DFT results

Ba2Rh6SnAs in R-3 / r2SCAN / average Bader volume of Ba 25.9 Å³ / average Bader volume of Rh 19.6 Å³ / average Bader volume of Sn 23.1 Å³ / average Bader volume of As 17.9 Å³
K2Te2 in P-62m / r2SCAN+rVV10 / energy offset between the first and second valence bands 0.00 eV
cubic Hf6CoPt in Pm-3 / r2SCAN / cell volume per atom 19 Å³/atom
TeO2 in C2/c, at 300 K / r2SCAN+rVV10 / grain-interior phonon thermal conductivity parallel to a at 100 nm grain size 3.8 W/m-K / phonon thermal conductivity in the b direction inside one 100 nm grain 1.9 W/m-K / intragrain lattice thermal conductivity along c for a grain size of 100 nm 7.5 W/m-K
orthorhombic SrSc2S4 in Pnma, valence-band holes / r2SCAN+SOC / peak thermoelectric power factor per relaxation time at room temperature 5.0 ×10¹⁰ W/(m K² s) / peak thermoelectric power factor per relaxation time at 600 K 16 ×10¹⁰ W/(m K² s) / peak thermoelectric power factor per relaxation time at 900 K 27 ×10¹⁰ W/(m K² s)
rhombohedral KPt2Se3 in R-3m, valence-band holes / HSE06+SOC / Seebeck coefficient α for a doping density of 1e+18/cm³ at 900 K 730 μV/K / Seebeck coefficient α for a doping density of 1e+19/cm³ at 900 K 536 μV/K / Seebeck coefficient α for a doping density of 1e+20/cm³ at 900 K 339 μV/K / Seebeck coefficient α for a doping density of 1e+21/cm³ at 900 K 153 μV/K
monoclinic BaPt2Sn2 in P21/m / r2SCAN / perceptual lightness L* 83 / a* -3 / CIELAB b* 17 / C* (CIELAB color) 17
WC-type VN in P-6m2, (11-22) surface / r2SCAN / surface energy 3.4 J m⁻²
triclinic BiV2O6 in P-1 / r2SCAN+DMFT at 600 K / share of the density of states projected onto magnetic ions at the poorer gap edge in dynamical mean-field theory (0 if there is no gap or a wide band sets it) 40 %
rhombohedral In2S in R-3m / r2SCAN+rVV10 / volumetric mass density 5.89 g cm⁻³ / signed distance to the hull of all other phases (positive above) 84 meV/atom / cohesive energy of the solid 3.18 eV per atom / N(EF) 0.29 per eV per atom; vs measured: In2S (phase not stated): density = 5.87 g/cm³
VInAsF6 in P3 / PBEsol+DMFT / calculated energy band gap 3.5 eV
orthorhombic ZrTiIr in Imma / PET-MAD-S 1.6 (machine-learned potential) (remark: without LO-TO splitting) / highest-frequency Γ mode without LO–TO splitting 310 cm-1
triclinic Mn2F5 in P-1 / HSE06 / net magnetic moment μ 0.0 μ_B/atom
La2CoRuGe2 in P-4m2 / r2SCAN / antiferromagnetic ordering temperature 13 K / MFA critical temperature Tc 22 K / Curie–Weiss temperature -32 K / energy width of the spin-wave spectrum 44 meV
Rh2AgIn in P4/mmm / r2SCAN (remark: without LO-TO splitting) / highest-frequency Γ mode without LO–TO splitting 197 cm-1
monoclinic Hf4ZrSe10 in C2/m, two-dimensional crystal, 1 layer / HISS / VBM depth below vacuum 6.4 eV